Computed values

## Na2Ga2SSe3 (C2)
hybrid DFT (HSE06) results
unit-cell volume: 413.3 Å³
number of atoms in the cell: 16

## Pb2Ge3SeTe4 (Imm2)
SOGGA results
remark: doubtful: it relaxed to a cell whose proportions differ from the given one's by over 8%
unit-cell volume: 549.0 Å³
number of atoms in the cell: 20
volume per atom: 27.45 Å³

## As$_{2}$In$_{5}$N$_{2}$P (R3m)
DFT (PBEsol) results
unit-cell volume (hexagonal axes, Z = 3): 662.0 Å³

## silver cobalt oxide (AgCoO$_{2}$) (R$\bar{3}$m)
PBE+U results
unit-cell volume (hexagonal axes, Z = 3): 128.6 Å³

## V$_{3}$NbRu$_{2}$ intermetallic (P4/mmm)
DFT (r2SCAN) results
unit-cell volume (Z = 1): 84.39 Å³

## copper telluride (Cu$_{5}$Te$_{2}$) (R$\bar{3}$m)
rev-vdW-DF2 results
unit-cell volume (hexagonal axes): 367.1 Å³
number of formula units Z: 3

## Cu$_{4}$GeS$_{8}$TiZn$_{2}$ (Pm)
hybrid DFT (HSE06) results
unit-cell volume (Z = 1): 305.0 Å³

## zinc-blende InSb (F-43m)
SCAN results
unit-cell volume (8 atoms): 277.3 Å³
volume per atom: 34.66 Å³

## AsI$_{6}$Li$_{2}$Tl (R$\bar{3}$)
WC results
unit-cell volume (hexagonal axes, Z = 3): 1084 Å³

## beta-ClCu
PW91 results
unit-cell volume: 80.99 Å³
number of atoms in the cell: 4

## lead hafnium oxide (PbHfO$_{3}$) (P4mm)
DFT (PBEsol) results
unit-cell volume (Z = 1): 70.05 Å³

## CaPd2Cd (Cmcm)
DFT (r2SCAN) results
unit-cell volume: 324.6 Å³
number of atoms in the cell: 16
volume per atom: 20.29 Å³